Simulation summary

Formula & Space group & Theory & Result \\
\hline
trigonal AsNNp₂O & #156 & r2SCAN meta-GGA & field gradient Vzz (As) 2.94 ×10²¹ V/m²; field gradient's asymmetry (As) 0.00; quadrupole coupling size (As) 22.1 MHz; highest NQR line (As) 11.1 MHz; field gradient Vzz (O) -1.73 ×10²¹ V/m²; field gradient's asymmetry (O) 0.00 \\
rhombohedral O₂ScY & #166 & r2SCAN meta-GGA & surface energy of the lowest termination of the easiest face 0.91 J/m²; work function of the lowest termination of the easiest face 2.33 eV \\
SrYCuS3 & Pnma & r²SCAN+rVV10 & density 4.33 g/cm³; energy above competing phases -55 meV/atom; cohesive energy 5.25 eV/atom \\
monoclinic Ru₂Y₃Zn₄ & #12 & r2SCAN meta-GGA & interband ε2 (0.5 eV) 52; interband ε2 (0.75 eV) 48; interband ε2 (1 eV) 37; interband ε2 (1.25 eV) 34; interband ε2 (1.5 eV) 27; interband ε2 (2 eV) 21 \\